First-principles data

Formula & Space group & Theory & Result \\
\hline
SiGe & No. 8 & PET-MAD-S 1.6 (machine-learned potential) & volume of the conventional unit cell 342.4 Å³; number of formula units Z 8 \\
K5Na3I8 & No. 166 & r2SCAN+rVV10 & cell volume V (hexagonal axes) 1874 Å³; number of formula units Z 3; volume per atom 39.05 Å³ \\
LaPdO3 & No. 167 & r²SCAN & volume of the unit cell (hexagonal axes) 385.5 Å³; number of formula units Z 6 \\
MgO & P42/mnm & DFT-LDA & volume of the unit cell 98.25 Å³; number of formula units Z 4 \\
La8Ru3I4 & R-3m & GGA-PBEsol & unit cell volume (hexagonal axes) 1431 Å³; number of atoms in the cell 45 \\
Gd3YV4O16 & No. 21 & PBE+U & cell volume V (48 atoms) 679.7 Å³; volume per atom 14.16 Å³ \\
Y2ScGaC2O2 & No. 10 & SevenNet-0 (machine-learned potential) & volume of the unit cell 240.1 Å³; number of formula units Z 2 \\
InGa3N4 & P-4m2 & r²SCAN & unit cell volume 99.19 Å³; number of atoms in the cell 8; volume per atom 12.40 Å³ \\
NbIrCo & P63/mmc & r²SCAN & unit cell volume (Z = 2) 82.88 Å³; volume per atom 13.81 Å³ \\
La3SiSb & Cmmm & r2SCAN+rVV10 & cell volume 614.8 Å³; number of atoms in the cell 20 \\
Ta5WPt2 & P-4m2 & EAM (force field) & volume of the unit cell (Z = 1) 142.2 Å³ \\
Ag4AsCl & No. 166 & PET-MAD-S 1.6 (machine-learned potential) & unit cell volume (hexagonal axes, 18 atoms) 363.2 Å³; volume per atom 20.18 Å³ \\
NaPa3O8 & No. 166 & r2SCAN+rVV10 & cell volume (hexagonal axes) 969.1 Å³; number of formula units Z 6 \\
Zn3SiGe2P6 & No. 5 & MACE-MPA-0 (machine-learned potential) & unit cell volume 486.7 Å³; number of atoms in the cell 24; volume per atom 20.28 Å³ \\
Tb2Fe17C3 & No. 166 & GGA-PBE & conventional cell volume (hexagonal axes) 803.9 Å³; number of atoms in the cell 66 \\
K2LuAlO4 & No. 10 & MACE-MPA-0+D3(BJ) (machine-learned potential) & volume of the conventional unit cell (Z = 1) 106.4 Å³ \\